ScInN2 [Cm] / DFT-r2SCAN / cell volume 290.3 Å³ / number of formula units Z 6 / volume per atom 12.10 Å³
B19 TiPt / EAM (force field) / conventional cell volume 64.87 Å³ / number of atoms in the cell 4 / volume per atom 16.22 Å³
Ti4MoBi [C2/m, #12] / PET-MAD-S 1.6 (machine-learned potential) / unit-cell volume (Z = 2) 212.9 Å³
chalcopyrite CdSiAs2 [I-42d] / DFT-HSE06 / conventional cell volume (Z = 4) 383.9 Å³
PbTiO3 [Amm2, #38] / SevenNet-l3i5+D3(BJ) (machine-learned potential) / unit-cell volume (Z = 2) 126.2 Å³
AuCd [P4/mmm, #123] / HSE03+SOC / unit cell volume 37.75 Å³ / number of formula units Z 1 / volume per atom 18.88 Å³
MnPd2Li [Fm-3m, #225] / TM / unit cell volume 219.4 Å³ / number of formula units Z 4
Fe7PtN2 [P4/mmm, #123] / DFT-r2SCAN / unit cell volume (Z = 1) 111.4 Å³